Simulation summary

formula; symmetry; system; method; remark; result
Ca(OH)2 (calcium dihydroxide); #14; free carriers (electrons); r2SCAN + spin-orbit coupling; -; "largest ratio of power factor to scattering time at 300 K 2.9 ×10¹⁰ W/(m K² s); largest ratio of power factor to scattering time at 600 K 8.0 ×10¹⁰ W/(m K² s); largest ratio of power factor to scattering time at 900 K 14 ×10¹⁰ W/(m K² s)"
Rb2GeS3; C2/m; P on S's site, site 4g at 0 0.26 0, in the growth that favours it most; r2SCAN+rVV10 with HSE06 band edges; -; "formation energy at the VBM for charge state +1 -0.01 eV; formation energy at the VBM for charge state 0 1.23 eV; formation energy at the VBM for charge state -1 2.97 eV"
Fe1 Pd2; #139; -; DFT (r2SCAN); -; "zz component of the Fe electric-field-gradient tensor in its principal axis system 0.94 ×10²¹ V/m²; η of the EFG at Fe 0.00; zz component of the Pd electric-field-gradient tensor in its principal axis system -0.24 ×10²¹ V/m²; η of the EFG at Pd 0.00; Pd quadrupolar coupling constant CQ (absolute value) 3.76 MHz; highest NQR transition frequency for Pd 1.13 MHz"
I1 Li6 O5 P1; #216; -; hybrid DFT (HSE06); -; mean atomic volume 11.4 Å3/atom
Ce1 Cs1 S3 Zn1; #63; -; r2SCAN+rVV10 shifted to the HSE06 gap; -; "a-axis refractive index at 589 nm 2.09; nb(589 nm) 1.98; c-axis refractive index at 589 nm 2.08"
As1 La1 P4; #11; -; DFT (r2SCAN); -; "modulus of rigidity 30.1 GPa; Young's modulus E 77.3 GPa; lateral contraction ratio ν 0.28; density ρ 4.05 g cm⁻³; B 53.5 GPa; AU 1.0"
Sc5PdSn4; P4/mmm; -; DFT (r2SCAN); -; "density ρ 6.153 g cm⁻³; average nearest-neighbor distance 3.045 Å; a 3.285 Å; unit-cell edge length c 20.16 Å; average nearest-neighbor distance at the 12-coordinate Sn site 3.187 Å"
TlFeS2; C2/m; -; DFT (r2SCAN); -; "thallium 6s occupation number per atom 1.9; centroid of the occupied Tl 6s PDOS (E_VBM = 0) -4.44 eV; thallium 6p occupation number per atom 0.9; iron 3d occupation number per atom 6.3; centroid of the occupied Fe 3d PDOS (E_VBM = 0) -3.49 eV; sulfur 3p occupation number per atom 4.7"
IrGa2; Cmcm; -; DFT (r2SCAN); -; "position of the reflectivity dip 520 nm; reflectivity at the bottom of the spectral dip 41 %"
spinel zinc thioindate; -; bands: hse06, direction: fastest, kelvin: 300, field: 26, length: 50; ensemble Monte Carlo (on r2SCAN's valleys corrected by HSE06); -; "electron ⟨v⟩ over the first 50 nm travelled at F = 26 kV/cm 0.92 10⁷ cm/s; MC-simulated electron mobility μn along the applied field 550 cm²/(V s)"
RuNi5; Amm2; -; hybrid DFT (HSE06); doubtful: it includes the strain energy of another functional's geometry; E_f 0.02 eV atom⁻¹
Na2HfSeO6; R-3; -; HISS+SOC; -; bulk elastic modulus 174 GPa
melilite-type Y2Be2GeO7; -; -; DFT (r2SCAN); -; "hydrostatic pressure coefficient of the energy gap 29.9 meV/GPa; calculated band gap volume deformation potential -4.95 eV; calculated dE_g^dir/d ln V -4.95 eV; B 165 GPa"
In3 Sc3 Se8 Ti1; #166; -; PET-OMAD-S+D3(BJ) (machine-learned potential); -; lowest zone-center optical phonon frequency (negative if imaginary) 42.26 1/cm
C2H8AsNO6; #14; -; r2SCAN+rVV10; -; "N quadrupolar coupling constant CQ (absolute value) 1.34 MHz; highest NQR transition frequency for N 1.08 MHz"
ScTaO4 (scandium orthotantalate); #119; -2.25% strain along the [001] axis, no transverse cell relaxation; hybrid DFT (HSE06); -; calculated min. direct gap 3.998 eV
In2 La1 Y2; #127; -; DFT (r2SCAN); -; "slope of ln(magnetic moment) vs. ln(volume) 1.72; B 51.6 GPa"
Rb4InGe3Br12; Im-3m; -; r2SCAN+rVV10; -; "absorptive part of the interband relative permittivity at 3 eV 3.3; absorptive part of the interband relative permittivity at 5 eV 2.2"
Y3ZrCo8; R3m; -; DFT (r2SCAN); -; "maximum ρλ over the transport axes 19.3 ×10⁻¹⁶ Ω m²; transport spin polarization Pt 32 %"
Cu3CrS4; P-43m; -; DFT (r2SCAN); -; "Cr–S nearest-neighbor distance 2.19 Å; Cu–S nearest-neighbor distance 2.29 Å"
Y3Ag4Zn4; Immm; -; DFT (r2SCAN); -; "reflectance (λ = 450 nm) 51 %; reflectance (λ = 550 nm) 68 %; reflectance (λ = 633 nm) 70 %; reflectance (λ = 650 nm) 71 %"
P2 S6 Tl1 Y1; #4; -; DFT (r2SCAN); -; "zz component of the Tl electric-field-gradient tensor in its principal axis system -4.06 ×10²¹ V/m²; η of the EFG at Tl 0.89; zz component of the Y electric-field-gradient tensor in its principal axis system 3.59 ×10²¹ V/m²; η of the EFG at Y 0.57"
MnVO4·H2O; #15; -; hybrid DFT (HSE06); -; calculated electronic band gap 3.10 eV
Dy1 Na1 Se2; #166; (0001) surface, outermost layer half a plane of Na, subsurface Se; r2SCAN+rVV10; -; surface formation energy 0.61 J m⁻²
Si5 Y2; #59; -; DFT (r2SCAN); -; mean atomic volume 19.6 Å3/atom
ZnV2Te2O10; P-1; at 300 K; DFT (r2SCAN); -; "lattice contribution to the thermal conductivity along a within one grain of size 100 nm 2.0 W/m·K; b-axis lattice thermal conductivity of a single 100 nm grain 3.0 W/m·K; κL along c in a single 100 nm grain 2.2 W/m·K"
K2 O2 S1 Ti1; #63; -; AFQMC on the volume (with the RPA's size correction and r2SCAN+rVV10's curve); -; "AFQMC atomic volume 18.82 Å3/atom; bulk modulus from auxiliary-field quantum Monte Carlo 39 GPa"
Hf2 In1 O12 P3; #167; at T = 300 K; DFT (r2SCAN); -; "lattice contribution to the thermal conductivity 0.98 W/m·K; phonon thermal conductivity of the isotopically pure crystal 0.98 W/m·K; κL at 100 nm grain size 0.96 W/m·K; lattice thermal diffusivity 0.51 mm²/s; constant-volume heat capacity 1.91 MJ/(m³ K)"
Co1 Ir1 Mn2; #119; -; DFT (r2SCAN); -; "position of the reflectivity dip 570 nm; reflectivity at the bottom of the spectral dip 53 %"
Cu10 S13 Te4; #8; chlorine incorporated on the sulfur sublattice (Cl_S), Wyckoff position 4b at (0.37, 0.37, 0.52); r2SCAN with HSE06 band edges; further charges may be stable; "(0/-1) level relative to the valence band maximum 0.98 eV; (0/-1) level's depth below the conduction band minimum 0.27 eV"
Zr2Nb2Rh; I4/mmm; -; DFT (r2SCAN); -; bulk resistivity at room temperature 36.0 μΩ-cm
Pb(001) on HfO2(100) (polar orthorhombic hafnia structure); -; -; r2SCAN+rVV10; -; vertical distance across the interface 2.84 Å